Calculated properties

MnMgN$_2$ (I$\bar{4}$) by r²SCAN => magnetic moment 0.00 μB/formula unit
UTl$_3$Ge$_2$Te$_6$ (C2/m) by r2SCAN+rVV10 => magnetic moment 0.00 μB/formula unit
AuFe$_4$Ta (F$\bar{4}$3m) by HSE => magnetic moment 10.02 μB/formula unit
Ni$_6$PtCo$_2$Cu$_5$ (Cm) by GGA-PBEsol (remark: another spin order may be lower) => magnetic moment 6.43 μB/formula unit
Hg$_2$SrO$_2$ (C2/m) by r2SCAN+rVV10 => magnetic moment 0.00 μB/formula unit
Ti$_2$B$_3$ (Cmcm) by r²SCAN => magnetic moment 0.00 μB/formula unit
AgLi$_3$S$_2$ (Ibam) by HSE => magnetic moment 0.00 μB/formula unit
HgTe (P42/mnm) by r2SCAN+rVV10 => magnetic moment 0.00 μB/formula unit
HfFe$_2$PbO$_6$ (R32) by GGA-PBE (remark: not the ground state) => magnetic moment 6.79 μB/formula unit
Fe$_2$Se$_3$O$_9$ (P6$_3$/m) by HSEsol (remark: not the ground state) => magnetic moment 10.00 μB/formula unit
ZnNi$_2$Co (I4/mmm) by LDA => magnetic moment 2.28 μB/formula unit
Mo$_6$La$_3$TlO$_{24}$ (P1) by r2SCANh => magnetic moment 0.00 μB/formula unit
AlCu$_2$ (I4/mmm) by r²SCAN => magnetic moment 0.00 μB/formula unit
Ca$_5$Ge$_5$H$_2$Br$_{14}$ (P3m1) by vdW-DF-cx => magnetic moment 0.00 μB/formula unit
Sc3CuGa2 (P-3m1) by r²SCAN => magnetic moment 0.00 μB/formula unit
La2IrGa (Amm2) by r²SCAN => magnetic moment 0.00 μB/formula unit